Computed values

| compound | symmetry | functional | remark | result |
|---|---|---|---|---|
| zirconium(IV) nitride (Zr₃N₄) | #12 | DFT (r2SCAN) | - | cell volume (14 atoms) 190.3 Å³; volume per atom 13.59 Å³ |
| Li2GaRhO4 | P2/m | DFT (PBEsol) | - | cell volume (8 atoms) 72.70 Å³ |
| CGeSi₁₀ | #8 | GFN1-xTB (tight binding) | - | cell volume 485.6 Å³; number of atoms in the cell 24 |
| Y₄AgAl₃ | #47 | rev-vdW-DF2 | - | cell volume 186.3 Å³; number of atoms in the cell 8 |
| Cs₂NaLuBi₂ | #72 | r2SCAN+rVV10 | - | cell volume 1004 Å³; number of formula units Z 4; volume per atom 41.82 Å³ |
| Rh₃Co | #221 | optB86b-vdW | - | cell volume (Z = 1) 52.54 Å³ |
| LiCuCO₃ | #73 | hybrid DFT (HSE06) | - | cell volume 531.8 Å³; number of formula units Z 8 |
| Ni₆Zn₃Al₂Ge₃ | #206 | DFT (r2SCAN) | - | cell volume 1441 Å³; number of atoms in the cell 112 |
| LaTiIr₂Ga | #119 | optB86b-vdW | - | cell volume 192.2 Å³; number of atoms in the cell 10 |
| Ta₇Ni | #139 | DFT (PBEsol) | - | cell volume (Z = 2) 268.8 Å³ |
| WSnSSe3 | Cm | r2SCAN+rVV10 | - | cell volume (12 atoms) 289.8 Å³ |
| CaGdPt₄ | #216 | DFT (r2SCAN) | - | cell volume 449.3 Å³; number of formula units Z 4 |
| rock-salt lithium chloride | #225 | DFT (PBE) | - | cell volume 136.2 Å³; number of formula units Z 4 |
| MgMn₃AuSn | #160 | hybrid DFT (HSE06) | not the ground state; doubtful | cell volume (hexagonal axes) 269.2 Å³; number of atoms in the cell 18 |
| Mg₄TeO₇ | #216 | hybrid DFT (HSE06) | - | cell volume (48 atoms) 627.8 Å³ |
| ScCoGeC | Pmc21 | DFT (r2SCAN) | - | cell volume 341.9 Å³; number of formula units Z 6; volume per atom 14.25 Å³ |
| CaPdF6 | R-3 | RPBE | - | cell volume (hexagonal axes) 358.2 Å³; number of atoms in the cell 24 |
| CuAu-I ordered InGaAs₂ | - | MACE-MPA-0 (machine-learned potential) | - | cell volume 107.1 Å³; number of formula units Z 1 |
| RbNb₆Se₈ | #147 | r2SCAN+rVV10 | - | cell volume 311.7 Å³; number of formula units Z 1; volume per atom 20.78 Å³ |
| MgHfYAg | #99 | DFT (r2SCAN) | - | cell volume (4 atoms) 92.07 Å³ |
| YMgFe₂ | #129 | DFT (r2SCAN) | - | cell volume (Z = 2) 156.6 Å³ |
| PbIn₂S₄ | #227 | r2SCAN+rVV10 | - | cell volume (56 atoms) 1445 Å³; volume per atom 25.81 Å³ |
| MnFeB | #63 | DFT (r2SCAN) | - | cell volume (Z = 4) 117.5 Å³ |
| BBO (BaB₂O₄) | #161 | DFT (r2SCAN) | - | cell volume (hexagonal axes, Z = 18) 1738 Å³ |
| ordered HgBr₀.₅I₀.₅ | #107 | DFT (PBEsol) | - | cell volume (8 atoms) 256.7 Å³ |
| Co3NiB4 | Cm | DFT (r2SCAN) | - | cell volume (16 atoms) 123.1 Å³; volume per atom 7.694 Å³ |
| YInN2 | R-3m | r2SCAN+rVV10 | - | cell volume (hexagonal axes) 161.8 Å³; number of atoms in the cell 12 |
| rock-salt sodium iodide | - | DFT (PBE) | - | cell volume 278.6 Å³; number of formula units Z 4 |
| Cd5STe3Se | P1 | DFT (PBEsol) | - | cell volume (10 atoms) 307.9 Å³; volume per atom 30.79 Å³ |
| Zn5S3Se2 | R3m | DFT (PBE) | - | cell volume (hexagonal axes) 646.4 Å³; number of formula units Z 3 |
| Cd₄Hg₆Se₄TeS₅ | #6 | Stillinger-Weber (force field) | - | cell volume 539.4 Å³; number of formula units Z 1 |
| TaWO₄ | #187 | rev-vdW-DF2 | - | cell volume (6 atoms) 72.06 Å³ |